Calculated properties

| Formula | Symmetry | Case | Method | Result |
|---|---|---|---|---|
| orthorhombic Ag1 Pd1 Y1(210) surface | Pnma | slab: large | RPBE | adsorption energy of H by RPBE -0.33 eV; adsorption energy of S by RPBE -2.002 eV; adsorption energy of H less that of S by RPBE 1.67 eV |
| cubic Al1 Mg1 Pt6(110) surface | Fm-3m | - | r2SCAN meta-GGA | surface energy 1.92 J/m² |
| Zn2Ti3O8 | P4332 | holes | r²SCAN+SOC | Seebeck coefficient at 900 K (doping 1e+18 per cm³) 825 μV/K; Seebeck coefficient at 900 K (doping 1e+19 per cm³) 627 μV/K; Seebeck coefficient at 900 K (doping 1e+20 per cm³) 428 μV/K; Seebeck coefficient at 900 K (doping 1e+21 per cm³) 231 μV/K |
| orthorhombic Cs2 Te1 | Pnma | hole-type charge carriers | r²SCAN+SOC | Seebeck coefficient at 600 K (doping 1e+18 per cm³) 712 μV/K; Seebeck coefficient at 600 K (doping 1e+19 per cm³) 514 μV/K; Seebeck coefficient at 600 K (doping 1e+20 per cm³) 318 μV/K; Seebeck coefficient at 600 K (doping 1e+21 per cm³) 136 μV/K |
| U2Ni3PtSi4 | P-4m2 | - | r2SCAN meta-GGA | states at the Fermi level 0.65 per eV per atom |
| tetragonal Ni1 Pd2 Sn1 | P4/nmm | - | PET-OMat-S (machine-learned potential) | volume 15.3 Å³ per atom |
| tetragonal Ag1 Pd9 Sc2 | P4/mmm | - | r2SCAN meta-GGA | bulk modulus 158 GPa |
| orthorhombic Cl1 Lu1 Se1 | Pmmn | - | r²SCAN+SOC | r2SCAN gap with the coupling 2.50 eV |